First-principles data

r²SCAN+rVV10 predicts that In4As3S (I-42m, no. 121) has a density of states at the Fermi energy of 0.25 per eV per atom.

r²SCAN predicts that Ba3Ag4Sn2 (C2/m, no. 12) has a density of states at the Fermi energy of 0.48 per eV per atom.

r²SCAN gives MgNi2As (Cmcm) a density of states at the Fermi energy of 0.45 per eV per atom.

r²SCAN predicts that TiMoAl2 (P4/mmm, no. 123) has a density of states at the Fermi energy of 0.56 per eV per atom.